When cubic C4GaZr3 in Pm-3m is calculated with r2SCAN, the bulk modulus B is 206 GPa.

When triclinic Al11Mn4 in P-1 is calculated with r2SCAN, the bulk modulus B is 93 GPa.

When monoclinic Ba3Ga2Pd3SiZn3 in Cm is calculated with PET-OMAD-S (machine-learned potential), the bulk modulus B is 51 GPa.

We ran r²SCAN+rVV10 on triclinic C8H12NNaO10 in P-1 and found that its bulk modulus B is 21 GPa.

We ran r2SCAN on HfSi2 in Fddd and found that its bulk modulus B is 141 GPa.

When orthorhombic Fe2O7Si2 in Aea2 is calculated with r²SCAN+U, the bulk modulus B is 46 GPa.

When rhombohedral PdSeY2 in R-3m is calculated with r²SCAN+rVV10, the bulk modulus B is 78 GPa.

When Ta3Pt in Pm-3n is calculated with r2SCAN, the bulk modulus B is 240 GPa.

We ran r2SCAN on orthorhombic Bi2MgO5 in Cmcm and found that its bulk modulus B is 106 GPa.

We ran r²SCAN+U on triclinic F2FeO8P2V in P-1 and found that its bulk modulus B is 68 GPa.

We ran PBEsol on Ni5PbGe in P4/mmm (on the lattice of Pt5PbGe) and found that its bulk modulus B is 32 GPa.

When rhombohedral Co3Ni2 in R-3m is calculated with PBEsol, the bulk modulus B is 237 GPa.

We ran r2SCAN on tetragonal As4Be3Se in P-4m2 and found that its bulk modulus B is 78 GPa.

We ran PET-OMat-S (machine-learned potential) on orthorhombic AuLu2Mg3Rh2Y in Amm2 and found that its bulk modulus B is 78 GPa.

We ran PET-OMat-S (machine-learned potential) on orthorhombic Mn3Nb2Ru3TaTi3 in Cmm2 and found that its bulk modulus B is 206 GPa.

When tetragonal AuPdSi2Sr in I-4m2 is calculated with vdW-DF2, the bulk modulus B is 69 GPa.

We ran r²SCAN+rVV10 on monoclinic Ag3S2Se2Sn in C2 and found that its bulk modulus B is 58 GPa.

We ran r2SCAN on orthorhombic AlVW2 in Ama2 and found that its bulk modulus B is 237 GPa.

When Ti4Ge3Si in P21/m is calculated with r2SCAN, the bulk modulus B is 141 GPa.

We ran r²SCAN+U on rhombohedral F6MgW in R-3 and found that its bulk modulus B is 22 GPa.

We ran r2SCAN on triclinic B2ClO4Pr in P-1 and found that its bulk modulus B is 83 GPa.

We ran r²SCAN+rVV10 on olivine-type Ca2Se4Si and found that its bulk modulus B is 40 GPa.

When Ag2SeO4 in Fddd is calculated with r²SCAN+rVV10, the bulk modulus B is 72 GPa.

When beta-lead fluoride is calculated with revTPSS, the bulk modulus B is 72 GPa. Experimentally, PbF2 (Fm-3m) has a bulk modulus of 61.07 GPa (fluorite, single crystal, from stiffness constants).

We ran r²SCAN+U on Cu2GeSiO6 in Pmmn and found that its bulk modulus B is 50 GPa.

We ran PBEsol on IrCo2Ni in P-6m2 and found that its bulk modulus B is 256 GPa.

When inverse spinel nickel ferrite in Imma is calculated with PET-OMat, Reuss's bound at 300 K, on a structure that the potential relaxed and DFT didn't, the bulk modulus B is 158 GPa. Experimentally, NiFe2O4 (Fd-3m) has a bulk modulus of 198.2 GPa.

When orthorhombic MnO5V2 in Cmcm is calculated with r²SCAN+U, the bulk modulus B is 106 GPa.

When cubic LaMg2Zn in F-43m is calculated with r2SCAN, the bulk modulus B is 46 GPa.

We ran PET-MAD-S 1.6 (machine-learned potential) on tetragonal C2SiTa2V in I4mm and found that its bulk modulus B is 203 GPa.

We ran r2SCAN on orthorhombic Ru3Sc2V in Cmmm and found that its bulk modulus B is 185 GPa.

When tetragonal ordered SrPt2Ge1.5Si0.5 in P-4m2 is calculated with r2SCAN, the bulk modulus B is 112 GPa.